Calculated properties

Crystal & Space group & System & Functional & Longitudinal elastic constant supplied to AMSET [GPa] \\
\hline
SiAsTe3 & R-3 & temperature: 600, bands: hse06, carriers: holes, doping: 19 & strained cells' stresses (r2SCAN+rVV10) & 50 \\